DFT results

At the HSE06 level, LaAu2AlO4 [C2/m] shows an E$_f$ of -2.0 eV atom⁻¹.
At the r2SCAN+U+rVV10 level, CaCl$_6$CoCs$_2$ [Fm-3m] shows an energy above the convex hull of 9 meV atom⁻¹ and a density ρ of 3.50 g/cc.
At the r2SCAN+rVV10 shifted to the HSE06 gap level, HgTaI6 [C2/m] shows an index of refraction at 55° to the a-axis for a wavelength of 589 nm of 0.44, a refractive index at 589 nm for light polarized along b of 3.01 and a refractive index n for 589 nm light polarised at 34° to the c axis of 3.32.
At the r2SCAN+U level, CaMnO$_2$ [R-3m] shows a Mn 3d PDOS per atom integrated over occupied states of 5.2, a Mn 3d-band center vs. VBM (occupied states) of -2.54 eV, an O 2p PDOS per atom integrated over occupied states of 5.3 and an O 2p-band center vs. VBM (occupied states) of -2.95 eV.
According to PBE0, F on O's site next to F on O's site in wurtzite BeO [P63mc] (remark: F_O–F_O(-3) may not be converged) has an E$_b$ (> 0 is attractive) for $\mathrm{F_{O}}$ (q = -2) + $\mathrm{F_{O}}$ (q = -1) ⇌ ($\mathrm{F_{O}}$–$\mathrm{F_{O}}$) (q = -3) of 1.49 eV.
According to PBEsol, AsPb$_4$Sb$_3$Sr$_2$ [Cm] has a density ρ of 7.338 g/cc, an average nearest-neighbor distance ⟨d$_{NN}$⟩ of 2.996 angstrom, a unit-cell parameter a of 18.90 angstrom, a b lattice parameter of 4.495 angstrom, a lattice parameter c of 7.767 angstrom and a lattice parameter β (conventional cell) of 97.95 deg.
According to r2SCAN, BiIn$_5$ [R32] has a D(E$_F$) of 0.47 per eV per atom.
At the r2SCAN level, PdZn on Ge(001) shows an interfacial energy γ of 0.81 J/m².
According to r2SCAN, Y2PtCu4Ga3 [P-4m2] (remark: metallic, and in good metals electrons carry most of the heat) has a ratio of bulk to shear moduli (K/G) of 4.04, a P-wave velocity V$_P$ of 4.27 km s⁻¹, a v$_t$ of 1.84 km s⁻¹, a v$_m$ of 2.08 km s⁻¹, a T$_D$ of 242 K and a κ$_{min}$ of 0.67 W/m-K.
At the r2SCAN level, As$_2$GeNi$_7$Sn$_2$ [I4/mmm] shows a D(E$_F$) of 0.30 per eV per atom.
At the r2SCAN level, CGaHf$_2$ [P6$_3$/mmc] shows a maximum phonon energy of 79 meV.
According to r2SCAN + SOC, Au3P11 [Cm] has a spin splitting of the valence band of 10 meV, a valence-band spin-splitting coefficient α of 0.30 eV Å and a spin splitting of the conduction band of 17 meV.
According to r2SCAN, Mo$_5$N$_4$ [R-3m] has a volume per atom of 11 Å³ per atom.
According to r2SCAN with HSE06 band edges, oxygen-site nitrogen in NbO$_3$Rb [P4mm] (site 2c at 0.5 0 0.6, in the growth that favours it most) has a formation energy E$_f$ of the defect with charge +2 for a Fermi level at the top of the valence band of -0.02 eV, a formation energy E$_f$ of the defect with charge 0 for a Fermi level at the top of the valence band of 2.17 eV and a formation energy E$_f$ of the defect with charge -1 for a Fermi level at the top of the valence band of 3.69 eV.
At the HSE06 + SOC level, holes in Ca11Al14O32 [C2] (remark: The holes are so heavy that they may hop rather than move in bands, which the calculation assumes) shows a Seebeck coefficient α for a doping density of 1e+18/cm³ at 300 K of 722 uV/K, a Seebeck coefficient α for a doping density of 1e+19/cm³ at 300 K of 524 uV/K, a Seebeck coefficient α for a doping density of 1e+20/cm³ at 300 K of 324 uV/K and a Seebeck coefficient α for a doping density of 1e+21/cm³ at 300 K of 107 uV/K.
At the r2SCAN level, Cr$_2$O$_8$PbSr [P-3m1] shows an energy above the convex hull of 74 meV atom⁻¹, an E$_{coh}$ per atom of 4.94 eV atom⁻¹, a density ρ of 4.18 g/cc and an energy of formation including the spin-orbit interaction of -2.055 eV atom⁻¹.
At the r2SCAN with HSE06 band edges level, oxygen-site fluorine in B$_6$CaHfO$_{18}$Sr$_6$ [R-3] (site 18f at 0.01 0.26 0.19, in the growth that favours it most) (remark: further charges may be stable) shows a defect formation energy at mid-gap of 0.64 eV.
According to r2SCAN+rVV10, the (20-1) surface plane of Te$_8$Zr$_5$ [C2/m] (outermost layer half a plane of Zr, subsurface 4 Te) has an electron work function of 3.8 eV.
At the r2SCAN+rVV10 level, SiAsSe [Pnna] (at 600 K) shows a frequency at which the normalised accumulated lattice thermal conductivity for 100 nm crystallites reaches 50% of 50 cm^-1 and a frequency at which the normalised accumulated lattice thermal conductivity for 100 nm crystallites reaches 90% of 134 cm^-1.
According to PBEsol, AuPtSi$_4$Sr$_2$Zn$_2$ [C222] has an E$_f$ of -0.6 eV atom⁻¹.
At the r2SCAN+U level, Fe(PO4)F [C2/c] shows a ratio of bulk to shear moduli (K/G) of 0.92, a P-wave velocity V$_P$ of 4.61 km s⁻¹, a v$_t$ of 3.07 km s⁻¹, a v$_m$ of 3.36 km s⁻¹, a T$_D$ of 435 K and a κ$_{min}$ of 1.1 W/m-K.
At the r2SCAN+U level, Cs2CrPu3O12 [C2/m] shows a spin splitting between the valence band edges of 0.60 eV and an E$_{CBM}$(opposite spin) − E$_{CBM}$ of 0.50 eV.
At the r2SCAN+rVV10 level, amorphous Ge$_{19}$Te$_{42}$S$_{39}$ (at.%) (remark: a learned potential made the glass; the alloy has partly unmixed) shows a density ρ of 4.20 g/cc.
At the r2SCAN level, Ga$_2$MgRh$_2$Zn [P-3m1] shows a L* (CIELAB colour) of 75, a CIELAB a* of -3, a CIELAB b* of 5 and a C* value in CIELAB color space of 6.
According to r2SCAN, In$_2$La$_6$Rh [P-62m] has a volume per atom of 32 Å³ per atom.
According to r2SCAN, GaO$_3$Y [C2/c] (at 300 K) has an a-axis phonon thermal conductivity κ$_{ph}$ of 5.6 W/m-K, a κ$_{ph}$ ∥ b of 4.6 W/m-K and a LTC along the c-axis of 7.0 W/m-K.
At the r2SCAN level, La$_3$MgPt$_8$ [R3m] shows an ε$_1$ at 633 nm of 2.6 and an imaginary part of the dielectric constant at a wavelength of 633 nm of 20.
According to MACE-MPA-0 (machine-learned potential), RuRhGaGe [F-43m] has a modulus of rigidity (Hill average) of 62.32 GPa, a modulus of elasticity (Hill average) of 170.5 GPa, a single-crystal elastic constant C11 of 311.2 GPa, a single-crystal elastic constant C12 of 166.2 GPa, a single-crystal elastic constant C44 of 56.34 GPa and a polycrystalline Poisson's ratio ν (Hill average) of 0.368.
According to r2SCAN+rVV10, In$_7$S$_{10}$ [R32] has a theoretical bandgap energy of 2.0 eV.
According to PBE+D3, monoclinic Al$_2$Mo$_3$O$_{12}$ (remark: D3 may have made this false) has a theoretical smallest direct gap of 3.83 eV.
At the MACE-MPA-0 (machine-learned potential) level, CdMgPd$_3$Si [R3m] (-1.6% uniaxial strain along [1-100]) shows a volume per atom of 16 Å³ per atom.
According to r2SCAN, FeGa$_2$S$_4$ [I-42m] (at 300 K) has a frequency at which the normalised accumulated lattice thermal conductivity for 100 nm crystallites reaches 50% of 71 cm^-1 and a frequency at which the normalised accumulated lattice thermal conductivity for 100 nm crystallites reaches 90% of 126 cm^-1.